{"compound": "YNiB4", "space_group": "I4/mmm", "system": "(110) surface, ending in B over B and Y and, on the other side, ending in Ni over B", "method": "DFT-r2SCAN", "mean surface energy [J/m²]": 2.51, "mean tensile surface stress averaged over directions [N/m]": 1.4}
{"compound": "Cd1 Cu2 S2 Se2 Sn1", "space_group": "Fmm2, #42", "system": "electrons", "method": "r²SCAN with spin–orbit coupling", "remark": "The undoped crystal's own electrons and holes change the coefficient by 10 μV/K or more up to 10¹⁸ per cm³ at 600 K and up to 10¹⁹ at 900 K, and the second set's often at heavier doping and lower temperature too. Those values hang on the gap, and on giving electrons and holes the same relaxation time. r2SCAN usually makes a gap too narrow. HSE06 gives these bands a gap of 0.82 eV", "highest power factor over relaxation time (300 K) [×10¹⁰ W/(m K² s)]": 0.98, "highest power factor over relaxation time (600 K) [×10¹⁰ W/(m K² s)]": 4.9, "highest power factor over relaxation time (900 K) [×10¹⁰ W/(m K² s)]": 12}
{"compound": "Bi1 Cu1 O2", "space_group": "C2/m, #12", "system": "electrons", "method": "r²SCAN with spin–orbit coupling", "remark": "The undoped crystal's own electrons and holes change the coefficient by 10 μV/K or more up to 10¹⁸ per cm³ at 900 K, and the second set's often at heavier doping and lower temperature too. Those values hang on the gap, and on giving electrons and holes the same relaxation time. r2SCAN usually makes a gap too narrow. HSE06 gives these bands a gap of 1.86 eV", "Seebeck coefficient at 600 K (doping 1e+18 per cm³) [μV/K]": -474, "Seebeck coefficient at 600 K (doping 1e+19 per cm³) [μV/K]": -280, "Seebeck coefficient at 600 K (doping 1e+20 per cm³) [μV/K]": -112}
{"compound": "Ca2 Pd1 Zn2", "space_group": "C2/c, #15", "method": "DFT-r2SCAN", "states at the Fermi level [per eV per atom]": 0.49}
{"compound": "Zr2Co2Ni", "space_group": "C2/c", "method": "DFT-r2SCAN", "magnetic moment [μB per atom]": 0.0}
{"compound": "BaMg2N2", "space_group": "P-3m1", "system": "(01-11) surface", "method": "r²SCAN+rVV10", "surface ionization energy [eV]": 2.6}
{"compound": "natalyite (NaVSi2O6)", "method": "r²SCAN+U", "rms displacement at 298 K (Si, a) [Å]": 0.059, "rms displacement at 298 K (Si, b) [Å]": 0.063, "rms displacement at 298 K (Si, c) [Å]": 0.059, "rms displacement at 298 K (O, a) [Å]": 0.076, "rms displacement at 298 K (O, b) [Å]": 0.081, "rms displacement at 298 K (O, c) [Å]": 0.078}
{"compound": "In5SbSe9", "space_group": "P31m", "method": "HSE03", "computed band gap [eV]": 0.6}
{"compound": "Ge1 La1 Se4 Tl1", "space_group": "Pbca, #61", "system": "nitrogen dopant on a selenium site (NSe), multiplicity 8, Wyckoff letter c, fractional position 0.09, 0.66, 0.7", "method": "DD-RSH-CAM", "remark": "further charges may be stable", "transition level above valence band (+1/-1) [eV]": 0.44, "transition level below conduction band (+1/-1) [eV]": 1.77}
{"compound": "Hf1 Mo2 Ta1", "space_group": "P4/mmm, #123", "method": "DFT-r2SCAN", "unscreened plasma energy of free electrons [eV]": 7.45, "least unscreened plasma energy over polarisations [eV]": 7.26, "lowest plasmon [eV]": 14.48, "plasmonic quality −ε1/ε2 at 633 nm": 0.43, "sunlight absorbed by an opaque piece [%]": 33, "daylight through a 10 nm film [%]": 34}
{"compound": "Co1 Fe1 Li4 S4", "space_group": "I-4, #82", "method": "DFT-r2SCAN", "computed least direct gap [eV]": 0.72}
{"compound": "Hf1 Mo1 Pd1 Zr1", "space_group": "F-43m, #216", "method": "DFT-r2SCAN", "colour CIELAB (L*)": 81, "colour CIELAB (a*)": -1, "colour CIELAB (b*)": 7, "colour CIELAB (C*)": 7}
{"compound": "CaLaRh4In2", "space_group": "P-6m2", "system": "neutral Ca vacancy, 32-atom cell", "method": "DFT-HSE06", "density of states within about 0.4 eV of the Fermi level [states/eV per atom]": 0.515}
{"compound": "CuRhSiS4", "space_group": "Imma", "method": "r²SCAN with spin–orbit coupling", "valence spin splitting [meV]": 0.00, "valence spin splitting coefficient α [eV Å]": 0.00, "conduction spin splitting [meV]": 0.00, "conduction spin splitting coefficient α [eV Å]": 0.00}
{"compound": "Pt2 Rh1 Ti3", "space_group": "P4/mmm, #123", "method": "WC", "volume [Å³ per atom]": 15}
{"compound": "Ag4 Rb2 S3", "space_group": "C2/m, #12", "system": "barium dopant on a rubidium site (BaRb), Wyckoff 4i, x = 0.31, y = 0, z = 0.16, growth conditions giving the defect its lowest formation energy", "method": "r²SCAN with HSE06 band edges", "formation energy with Fermi level at valence band top (charge +1) [eV]": 0.17, "formation energy with Fermi level at valence band top (charge 0) [eV]": 1.08}
{"compound": "(C4H10O2N)Cl·H2O", "space_group": "P1, #1", "method": "r²SCAN+rVV10", "energy above hull [meV/atom]": 123, "cohesive energy [eV/atom]": 4.07, "density [g/cm³]": 1.44}
{"compound": "Ag2 Au1 Zn2", "space_group": "C2/m, #12", "method": "DFT-r2SCAN", "absorption of a small sphere in water (400 to 700 nm) [μm²/μm³]": 22, "absorption of a small sphere in water (700 to 1350 nm) [μm²/μm³]": 1.6}
{"compound": "Ag1 Ga1 Pd1 Pt1", "space_group": "P4mm, #99", "system": "lead dopant on a gallium site (PbGa), 1/8 substitution", "method": "DFT-r2SCAN", "density of states within about 0.4 eV of the Fermi level [states/eV per atom]": 0.270}
{"compound": "Al1 Fe1 Ru2", "space_group": "P4/mmm, #123", "method": "DFT-r2SCAN", "largest spin moment within a sphere [μB]": 2.97}
{"compound": "Ni1 Pt2 Ti1", "space_group": "P4/mmm, #123", "method": "DFT-PBEsol", "lowest optical phonon at the zone centre (negative if imaginary) [cm⁻¹]": 94.09}
{"compound": "In3 S4", "space_group": "Fd-3m, #227", "method": "DFT-r2SCAN", "superconducting gap [meV]": 2.3, "gap spread [%]": 40, "London penetration depth [nm]": 87, "coherence length [nm]": 22, "Sommerfeld coefficient with phonon enhancement [mJ/(K² mol of formula units)]": 13, "states of both spins at Fermi level [per eV per atom]": 0.32}
{"compound": "C6H4O2NI", "space_group": "P21", "method": "r²SCAN+rVV10 shifted to the HSE06 gap", "refractive index at 589 nm (at 25° from c)": 1.81, "refractive index at 589 nm (along b)": 1.95, "refractive index at 589 nm (at 40° from a)": 2.16}
{"compound": "cubic CaO(100)/cubic ZnS(100) heterojunction", "method": "r²SCAN+rVV10 with HSE06 band edges", "valence offset (film less substrate) [eV]": -1.16, "conduction offset (film less substrate) [eV]": 0.751}
{"compound": "Re2P/Si(110) contact", "method": "DFT-r2SCAN", "interface energy [J/m²]": 1.24}
{"compound": "YSi on Si(111), with segregated Sb", "method": "r²SCAN with HSE06 band edges", "remark": "this method failed its lab check", "electron barrier [eV]": 0.34, "hole barrier [eV]": 0.78}
{"compound": "In1 Sc1 Sn2", "space_group": "P4/mmm, #123", "method": "DFT-r2SCAN", "absorption of a small sphere in water (400 to 700 nm) [μm²/μm³]": 12, "absorption of a small sphere in water (700 to 1350 nm) [μm²/μm³]": 2.9}
{"compound": "ulexite (NaCaB5O6(OH)6·5H2O)", "method": "B3LYP", "computed least direct gap [eV]": 7.07}
{"compound": "Pd1 Ti5", "space_group": "P4/mmm, #123", "method": "DFT-PBEsol", "density of states within about 0.2 eV of the Fermi level [states/eV per atom]": 1.269, "shear modulus (Hill average) [GPa]": 43.85, "Young's modulus (Hill average) [GPa]": 118.3, "elastic constant C11 [GPa]": 209.0, "elastic constant C12 [GPa]": 61.93, "elastic constant C13 [GPa]": 120.5}
{"compound": "ordered LiTa0.5Nb0.5O3", "space_group": "R3, #146", "method": "r²SCAN with spin–orbit coupling", "valence spin splitting [meV]": 26, "conduction spin splitting [meV]": 85, "conduction spin splitting coefficient α [eV Å]": 0.23}
{"compound": "Ca4 Cu1", "space_group": "Pm-3m, #221", "method": "DFT-r2SCAN", "field gradient Vzz (Cu) [×10²¹ V/m²]": 0.00}
{"compound": "Cl2 Si1 Y2", "space_group": "P-3m1, #164", "method": "r²SCAN+rVV10", "volume [Å³ per atom]": 26}